First-principles data

Q: What does r2SCAN+U give for BaCdNiF6 in P-31c, no. 163?
A: The hull distance is 51 meV per atom and the crystallographic density Dx is 4.68 g/cm3.

Q: What does r2SCAN meta-GGA give for Zr4FeIr in I422, no. 97?
A: The normalized volume derivative of the magnetic moment, (V/M)(dM/dV) is 3.10 and the bulk modulus B is 126 GPa.

Task: estimate the r2SCAN meta-GGA result for Ca6InO8 in Fm-3m, no. 225.
Answer: In atomic magnetic moment μ(In) 0.03 Bohr magnetons

Q: What does HSE06 + SOC give for holes in As2Te3O11 in P-1?
A: The S (300 K, doping 1e+18 cm⁻³) is 633 μV/K, the S (300 K, doping 1e+19 cm⁻³) is 435 μV/K, the S (300 K, doping 1e+20 cm⁻³) is 243 μV/K and the S (300 K, doping 1e+21 cm⁻³) is 92 μV/K.

Task: estimate the r2SCAN meta-GGA result for LaMg14Al in Amm2, no. 38.
Answer: modulus of the aluminum nuclear quadrupole coupling e²Qq/h 9.90 MHz and highest zero-field quadrupole resonance frequency of the Al nuclei 2.97 MHz

Q: What does r2SCAN meta-GGA give for NaMgHg2F8 in C2/m, no. 12?
A: The atomic volume is 14 Å³/atom.

Q: What does r2SCAN meta-GGA give for Pb2GeSeTe2 in Imm2?
A: The electron band mass is 0.15 mₑ.

Q: What does r2SCAN meta-GGA give for RbNa(BF4)2 in R-3m, no. 166?
A: The m* of holes parallel to the (001) plane is 15 mₑ and the effective hole mass along the crystallographic c axis is 14 mₑ.

Q: What does r2SCAN meta-GGA give for Zr substituting for Hf (site 3 of 3) in Hf3NbMo2N6 in R3 (1 in 12) (remark: doubtful)?
A: The substitutional energy is 0.0 eV.

Q: What does r2SCAN+U give for Co2As2O5 in C2/c, no. 15?
A: The total magnetic moment per atom is 0.0 μ_B/atom.

Q: What does r2SCAN meta-GGA give for TiRhAu2 in P4/nmm, no. 129?
A: The Ti 3d projected DOS at the Fermi level (states/eV per Ti atom) is 1.27, the Rh 4d projected DOS at the Fermi level (states/eV per Rh atom) is 0.35 and the Au 5d projected DOS at the Fermi level (states/eV per Au atom) is 0.12.

Q: What does r2SCAN with HSE06 band edges give for a Pd_{Hf} center in ferroelectric orthorhombic hafnia?
A: The number of unpaired electrons in the -4 charge state is 0.00.

Q: What does r2SCAN meta-GGA give for a La_{Mo} center (12-fold site) in Mo3B2 in P4/mbm, no. 127 (1 in every 18 substituted)?
A: The substitutional energy is 5.4 eV.

Task: estimate the r2SCAN meta-GGA result for WOsC in P6_3mc, no. 186.
Answer: crystallographic density Dx 18.18 g/cm3, cohesion energy 7.80 eV atom⁻¹ and electronic density of states at the Fermi level N(EF) 0.242 per eV per atom

Q: What does r2SCAN meta-GGA give for Ba2LiO3 in Immm?
A: The lowest ω_opt(Γ) (< 0 if imaginary) is 32.46 1/cm.

Task: estimate the GGA-PBEsol result for D019 Ni3Sn (+1.6% biaxial strain parallel to (0001)).
Answer: lowest ω_opt(Γ) (< 0 if imaginary) 94.41 1/cm

Q: What does r2SCAN meta-GGA give for Ca2MgPt4Sn3 in P-4m2?
A: The Drude plasma frequency is 4.55 eV, the RMS Fermi velocity is 5.86 ×10⁵ m/s, the interconnect figure of merit ρλ is 14.5 ×10⁻¹⁶ Ω m², the lowest free-carrier plasma energy is 3.44 eV, the maximum plasma frequency is 5.01 eV and the product of resistivity and electron mean free path along the most favourable axis is 11.7 ×10⁻¹⁶ Ω m².

Task: estimate the r2SCAN meta-GGA result for Y3Mg2Zn in P4/mmm, no. 123.
Answer: crystallographic density Dx 4.06 g/cm3

Q: What does r2SCAN meta-GGA give for non-crystalline Fe0.7B0.18Mo0.12 (remark: a learned potential made the glass)?
A: The mass density ρm is 7.80 g/cm3.

Task: estimate the AM05 result for corundum-type Ti2O3 in R-3c.
Answer: isotropic shear modulus 90.3 GPa, tensile modulus (isotropic) 239 GPa, ν_iso 0.325, elastic stiffness constant C11 349 GPa, elastic stiffness constant C12 174 GPa and elastic stiffness constant C13 168 GPa
Experiment gives it a shear modulus of 94.5 GPa and a Poisson's ratio of 0.302 (α-Al2O3 type, 296 K, Hill average of single-crystal constants, ultrasonic pulse).

Task: estimate the r2SCAN+rVV10 result for Pm-3m LaAlO3(110) on Fm-3m HfN(100) (remark: this method missed its lab check).
Answer: out-of-plane high-frequency dielectric constant of the film 4.51

Q: What does r2SCAN meta-GGA give for Fe2MnSi in P4/mmm, no. 123?
A: The single-crystal elastic constant C11 is 261 GPa, the single-crystal elastic constant C12 is 186 GPa, the single-crystal elastic constant C13 is 142 GPa, the single-crystal elastic constant C33 is 262 GPa, the single-crystal elastic constant C44 is 121 GPa and the single-crystal elastic constant C66 is 175 GPa.

Task: estimate the GGA-PBEsol result for SnGeSe2 in R-3m, no. 166 (uniaxial [11-20] strain of +2%).
Answer: atomic volume 24 Å³/atom

Q: What does r2SCAN+rVV10 give for NiBTe3 in P-3m1?
A: The formation energy per atom is 0.0 eV atom⁻¹.